Computed values

- Mg17CoAl11 (space group No. 8): DFT (r2SCAN) unit cell volume (Z = 2) 1114 Å³
- MoSeTe (space group Pnma): DFT-LDA conventional cell volume (Z = 4) 263.3 Å³
- Ti2Nb2C3 (space group C2/m): DFT (r2SCAN) unit cell volume 168.7 Å³, number of formula units Z 2
- Mo5Pt4 (space group No. 139): PET-OMAD-S (machine-learned potential) unit cell volume 270.1 Å³, number of formula units Z 2, volume per atom 15.01 Å³
- CsLiSe (space group P-6m2): MACE-MPA-0 (machine-learned potential) cell volume 94.42 Å³, number of formula units Z 1
- Ta3Ag (space group No. 123): EAM (force field) unit cell volume 73.03 Å³, number of atoms in the cell 4
- AcAgSeS (space group No. 166): r2SCAN+rVV10 cell volume V (hexagonal axes, 24 atoms) 648.0 Å³, volume per atom 27.00 Å³
- Zr4SnC2Se (space group No. 187): PET-MAD-S 1.6 (machine-learned potential) conventional cell volume 138.6 Å³, number of formula units Z 1
- Lu5IrPb2 (space group Ima2): DFT (r2SCAN) cell volume 823.7 Å³, number of atoms in the cell 32
- NbTaMo7 (space group Fmm2): DFT (PBEsol) unit-cell volume 567.6 Å³, number of formula units Z 4
- SrLa2Hg3 (space group No. 123): DFT (PBEsol) unit cell volume 174.0 Å³, number of atoms in the cell 6, volume per atom 29.00 Å³
- GeO (space group P63mc): r2SCAN+rVV10 unit cell volume (Z = 4) 126.2 Å³
- Gd2CoAl4Si2 (space group No. 139): MACE-MPA-0 (machine-learned potential) conventional cell volume (Z = 2) 329.7 Å³
- LiNbWO6 (space group P-421m): DFT (r2SCAN) unit-cell volume 203.4 Å³, number of formula units Z 2
- AlSb (space group No. 63): DFT (PBE) (remark: doubtful: it relaxed to a cell whose proportions differ from the given one's by over 8%) cell volume 193.0 Å³, number of atoms in the cell 8, volume per atom 24.12 Å³
- ordered Mg0.5Hg0.5S0.75Te0.25 (space group No. 160): PET-OMat-S (machine-learned potential) volume of the unit cell (hexagonal axes, 24 atoms) 662.9 Å³, volume per atom 27.62 Å³